tetragonal Ca₂Cu₃AgAs₄ in P4̄m2 | r²SCAN | elastic constant C11: 111 GPa | elastic constant C12: 71.3 GPa | elastic constant C13: 65.0 GPa | elastic constant C33: 134 GPa | elastic constant C44: 35.4 GPa | elastic constant C66: 24.8 GPa
orthorhombic ScCu₆Zn₆ in Immm | r²SCAN | average QTAIM charge of Sc: 1.62 e | average QTAIM charge of Cu: -0.29 e | average QTAIM charge of Zn: 0.02 e